{"compound": "Sr2AlGeP", "space_group": "P2_1/m, #11", "method": "r2SCAN+rVV10", "E_above_hull [meV/atom]": 47, "energy of cohesion [eV atom⁻¹]": 3.92, "crystal density [g cm⁻³]": 3.58}
{"compound": "Li2VP2O7", "space_group": "P-1, #2", "method": "r2SCAN+U", "E_above_hull [meV/atom]": 36, "crystal density [g cm⁻³]": 3.01}
{"compound": "SrZnF4", "space_group": "P2_1/c, #14", "method": "r²SCAN", "E_above_hull [meV/atom]": 16, "energy of cohesion [eV atom⁻¹]": 4.53, "crystal density [g cm⁻³]": 4.58}
{"compound": "CaCoP2O7", "space_group": "P2_1/c, #14", "method": "r2SCAN+U", "E_above_hull [meV/atom]": 0.0, "crystal density [g cm⁻³]": 3.43}